ferroelectric orthorhombic HfO2, Mg_Hf-Ta_Hf complex; PBE0 (remark: some electrons of Mg_Hf–Ta_Hf(-7) may be the host's own; Mg_Hf–Ta_Hf(-7) may not be converged; some electrons of Ta_Hf(-5) may be the host's own; Ta_Hf(-5) may not be converged); pair binding energy (positive if bound) for Mg_Hf^-2 + Ta_Hf^-5 -> (Mg_Hf-Ta_Hf)^-7 -1.36 eV
β-Ga2O3, Sn_Ga-Zr_Ga complex; DFT-HSE06; pair binding energy (positive if bound) for Fermi level at the host's own trapped hole's level -0.41 eV; pair binding energy (positive if bound) for Fermi energy at mid-gap -0.41 eV; pair binding energy (positive if bound) for Fermi energy at the conduction band edge -0.41 eV; pair binding energy (positive if bound) for neutral defects -0.41 eV